Simulation summary

crystal & space group & functional & result \\
\hline
RbTaOCl$_{4}$ & P4 & r²SCANh & cell volume (Z = 1) 189.6 Å³; volume per atom 27.08 Å³ \\
CuHf & Pm-3m & RPBE & unit cell volume 34.72 Å³; number of atoms in the cell 2 \\
RbPaSe2Cl & P21/m & r²SCAN+rVV10 & volume of the conventional unit cell (10 atoms) 340.8 Å³ \\
MgGeP$_{2}$ & Amm2 & r2SCAN meta-GGA & unit cell volume 716.9 Å³; number of formula units Z 8 \\